{"formula": "Zn3Al2S6", "sg": "R3", "case": "electrons", "xc": "HSE06 + spin-orbit coupling", "highest power factor over relaxation time (with a coefficient of at least 100 microvolt per K, 300 K) [×10¹⁰ W/(m K² s)]": 2.0, "highest power factor over relaxation time (with a coefficient of at least 100 microvolt per K, 600 K) [×10¹⁰ W/(m K² s)]": 6.1}
{"formula": "Na3TaF8", "sg": "C2/c", "case": "holes", "xc": "HSE06 + spin-orbit coupling", "remark": "The holes are so heavy that they may hop rather than move in bands, which the calculation assumes", "highest power factor over relaxation time (300 K) [×10¹⁰ W/(m K² s)]": 4.5, "highest power factor over relaxation time (600 K) [×10¹⁰ W/(m K² s)]": 4.0, "highest power factor over relaxation time (900 K) [×10¹⁰ W/(m K² s)]": 3.5}
{"formula": "Sr5Si3", "sg": "I4/mcm, No. 140", "case": "free carriers (electrons)", "xc": "r²SCAN + spin-orbit coupling", "remark": "The undoped crystal's own electrons and holes change the coefficient by 10 μV/K or more up to 10²¹ per cm³ at 300 K, up to 10²¹ at 600 K and up to 10²¹ at 900 K, and the second set's often at heavier doping and lower temperature too. Those values, of which some even have their sign reversed, hang on the overlap, and on giving electrons and holes the same relaxation time. r2SCAN can close a real gap. HSE06 gives these bands no gap", "highest power factor over relaxation time (300 K) [×10¹⁰ W/(m K² s)]": 0.68, "highest power factor over relaxation time (600 K) [×10¹⁰ W/(m K² s)]": 1.7, "highest power factor over relaxation time (900 K) [×10¹⁰ W/(m K² s)]": 2.6}
{"formula": "chalcopyrite InAlAs2", "sg": "I-42d", "case": "electrons", "xc": "HSE06 + spin-orbit coupling", "highest power factor over relaxation time (300 K) [×10¹⁰ W/(m K² s)]": 3.4, "highest power factor over relaxation time (600 K) [×10¹⁰ W/(m K² s)]": 23, "highest power factor over relaxation time (900 K) [×10¹⁰ W/(m K² s)]": 60}
{"formula": "W3Sc2Ba6O18", "sg": "R-3m, No. 166", "case": "free carriers (electrons)", "xc": "HSE06 + spin-orbit coupling", "highest power factor over relaxation time (300 K) [×10¹⁰ W/(m K² s)]": 20, "highest power factor over relaxation time (600 K) [×10¹⁰ W/(m K² s)]": 24, "highest power factor over relaxation time (900 K) [×10¹⁰ W/(m K² s)]": 25}
{"formula": "Ga(IO3)3", "sg": "P63", "case": "electrons", "xc": "r²SCAN + spin-orbit coupling", "highest power factor over relaxation time (300 K) [×10¹⁰ W/(m K² s)]": 9.5, "highest power factor over relaxation time (600 K) [×10¹⁰ W/(m K² s)]": 11, "highest power factor over relaxation time (900 K) [×10¹⁰ W/(m K² s)]": 12}
{"formula": "MgHfN2", "sg": "Pnma", "case": "holes", "xc": "r²SCAN + spin-orbit coupling", "highest power factor over relaxation time (with a coefficient of at least 100 microvolt per K, 900 K) [×10¹⁰ W/(m K² s)]": 27}
{"formula": "Au3CsSe2", "sg": "P-3m1, No. 164", "case": "free carriers (electrons)", "xc": "r²SCAN + spin-orbit coupling", "highest power factor over relaxation time (300 K) [×10¹⁰ W/(m K² s)]": 15, "highest power factor over relaxation time (600 K) [×10¹⁰ W/(m K² s)]": 44, "highest power factor over relaxation time (900 K) [×10¹⁰ W/(m K² s)]": 69}
{"formula": "CuYSrTe2S", "sg": "Cmcm, No. 63", "case": "p-type transport", "xc": "r²SCAN + spin-orbit coupling", "remark": "The undoped crystal's own electrons and holes change the coefficient by 10 μV/K or more up to 10¹⁸ per cm³ at 900 K, and the second set's often at heavier doping and lower temperature too. Those values hang on the gap, and on giving electrons and holes the same relaxation time. r2SCAN usually makes a gap too narrow. HSE06 gives these bands a gap of 1.04 eV", "highest power factor over relaxation time (300 K) [×10¹⁰ W/(m K² s)]": 6.6, "highest power factor over relaxation time (600 K) [×10¹⁰ W/(m K² s)]": 16, "highest power factor over relaxation time (900 K) [×10¹⁰ W/(m K² s)]": 27}
{"formula": "Cs3B12H12Cl", "sg": "R-3m, No. 166", "case": "p-type transport", "xc": "r²SCAN + spin-orbit coupling", "highest power factor over relaxation time (300 K) [×10¹⁰ W/(m K² s)]": 17, "highest power factor over relaxation time (600 K) [×10¹⁰ W/(m K² s)]": 20, "highest power factor over relaxation time (900 K) [×10¹⁰ W/(m K² s)]": 19}
{"formula": "SrTiB2O6", "sg": "R-3, No. 148", "case": "p-type transport", "xc": "r²SCAN + spin-orbit coupling", "highest power factor over relaxation time (300 K) [×10¹⁰ W/(m K² s)]": 23, "highest power factor over relaxation time (600 K) [×10¹⁰ W/(m K² s)]": 31, "highest power factor over relaxation time (900 K) [×10¹⁰ W/(m K² s)]": 29}
{"formula": "RhAsTe", "sg": "P213, No. 198", "case": "p-type transport", "xc": "r²SCAN + spin-orbit coupling", "remark": "The undoped crystal's own electrons and holes change the coefficient by 10 μV/K or more up to 10¹⁸ per cm³ at 600 K and up to 10¹⁹ at 900 K, and the second set's often at heavier doping and lower temperature too. Those values hang on the gap, and on giving electrons and holes the same relaxation time. r2SCAN usually makes a gap too narrow. HSE06 gives these bands a gap of 0.96 eV", "highest power factor over relaxation time (300 K) [×10¹⁰ W/(m K² s)]": 24, "highest power factor over relaxation time (600 K) [×10¹⁰ W/(m K² s)]": 62, "highest power factor over relaxation time (900 K) [×10¹⁰ W/(m K² s)]": 89}
{"formula": "clinoenstatite (magnesium metasilicate)", "sg": "P21/c, No. 14", "case": "free carriers (electrons)", "xc": "HSE06 + spin-orbit coupling", "highest power factor over relaxation time (300 K) [×10¹⁰ W/(m K² s)]": 2.7, "highest power factor over relaxation time (600 K) [×10¹⁰ W/(m K² s)]": 7.6, "highest power factor over relaxation time (900 K) [×10¹⁰ W/(m K² s)]": 14}
{"formula": "Na3Mg(CO3)(PO4)", "sg": "P21/m", "case": "electrons", "xc": "HSE06 + spin-orbit coupling", "highest power factor over relaxation time (300 K) [×10¹⁰ W/(m K² s)]": 3.2, "highest power factor over relaxation time (600 K) [×10¹⁰ W/(m K² s)]": 8.7, "highest power factor over relaxation time (900 K) [×10¹⁰ W/(m K² s)]": 15}
{"formula": "CuAsO3", "sg": "R-3, No. 148", "case": "free carriers (electrons)", "xc": "r²SCAN + spin-orbit coupling", "remark": "The undoped crystal's own electrons and holes change the coefficient by 10 μV/K or more up to 10²⁰ per cm³ at 300 K, up to 10²⁰ at 600 K and up to 10²⁰ at 900 K, and the second set's often at heavier doping and lower temperature too. Those values hang on the overlap, and on giving electrons and holes the same relaxation time. r2SCAN can close a real gap. HSE06 gives these bands a gap of 0.80 eV", "highest power factor over relaxation time (300 K) [×10¹⁰ W/(m K² s)]": 2.7, "highest power factor over relaxation time (600 K) [×10¹⁰ W/(m K² s)]": 6.5, "highest power factor over relaxation time (900 K) [×10¹⁰ W/(m K² s)]": 11}
{"formula": "C6H3CsN2O6", "sg": "P-1, No. 2", "case": "p-type transport", "xc": "HSE06 + spin-orbit coupling", "remark": "The holes are so heavy that they may hop rather than move in bands, which the calculation assumes", "highest power factor over relaxation time (300 K) [×10¹⁰ W/(m K² s)]": 5.0, "highest power factor over relaxation time (600 K) [×10¹⁰ W/(m K² s)]": 5.4, "highest power factor over relaxation time (900 K) [×10¹⁰ W/(m K² s)]": 5.4}
{"formula": "LaP7", "sg": "P21/c", "case": "holes", "xc": "r²SCAN + spin-orbit coupling", "remark": "The undoped crystal's own electrons and holes change the coefficient by 10 μV/K or more up to 10¹⁹ per cm³ at 900 K, and the second set's often at heavier doping and lower temperature too. Those values hang on the gap, and on giving electrons and holes the same relaxation time. r2SCAN usually makes a gap too narrow. HSE06 gives these bands a gap of 1.43 eV", "highest power factor over relaxation time (300 K) [×10¹⁰ W/(m K² s)]": 15, "highest power factor over relaxation time (600 K) [×10¹⁰ W/(m K² s)]": 21, "highest power factor over relaxation time (900 K) [×10¹⁰ W/(m K² s)]": 23}
{"formula": "half-Heusler IrNbGe", "case": "free carriers (electrons)", "xc": "HSE06 + spin-orbit coupling", "highest power factor over relaxation time (with a coefficient of at least 100 microvolt per K, 600 K) [×10¹⁰ W/(m K² s)]": 19, "highest power factor over relaxation time (with a coefficient of at least 100 microvolt per K, 900 K) [×10¹⁰ W/(m K² s)]": 44}
{"formula": "Dion–Jacobson layered perovskite rubidium calcium niobate", "case": "free carriers (electrons)", "xc": "HSE06 + spin-orbit coupling", "highest power factor over relaxation time (300 K) [×10¹⁰ W/(m K² s)]": 4.9, "highest power factor over relaxation time (600 K) [×10¹⁰ W/(m K² s)]": 14, "highest power factor over relaxation time (900 K) [×10¹⁰ W/(m K² s)]": 25}
{"formula": "SnZrF6", "sg": "P2/c, No. 13", "case": "free carriers (electrons)", "xc": "HSE06 + spin-orbit coupling", "highest power factor over relaxation time (with a coefficient of at least 100 microvolt per K, 300 K) [×10¹⁰ W/(m K² s)]": 10}
{"formula": "CsSb(PO4)2", "sg": "P-3", "case": "holes", "xc": "HSE06 + spin-orbit coupling", "highest power factor over relaxation time (300 K) [×10¹⁰ W/(m K² s)]": 17, "highest power factor over relaxation time (600 K) [×10¹⁰ W/(m K² s)]": 19}
{"formula": "Sr2SiS4", "sg": "P21/m", "case": "holes", "xc": "HSE06 + spin-orbit coupling", "highest power factor over relaxation time (300 K) [×10¹⁰ W/(m K² s)]": 9.9, "highest power factor over relaxation time (600 K) [×10¹⁰ W/(m K² s)]": 20, "highest power factor over relaxation time (900 K) [×10¹⁰ W/(m K² s)]": 30}
{"formula": "NaKS2O7", "sg": "P-1, No. 2", "case": "p-type transport", "xc": "HSE06 + spin-orbit coupling", "remark": "The holes are so heavy that they may hop rather than move in bands, which the calculation assumes", "highest power factor over relaxation time (300 K) [×10¹⁰ W/(m K² s)]": 5.4, "highest power factor over relaxation time (600 K) [×10¹⁰ W/(m K² s)]": 5.4, "highest power factor over relaxation time (900 K) [×10¹⁰ W/(m K² s)]": 4.6}
{"formula": "CaMoO4", "sg": "I41/amd", "case": "holes", "xc": "r²SCAN + spin-orbit coupling", "remark": "The holes are so heavy that they may hop rather than move in bands, which the calculation assumes", "highest power factor over relaxation time (300 K) [×10¹⁰ W/(m K² s)]": 20, "highest power factor over relaxation time (600 K) [×10¹⁰ W/(m K² s)]": 34, "highest power factor over relaxation time (900 K) [×10¹⁰ W/(m K² s)]": 38}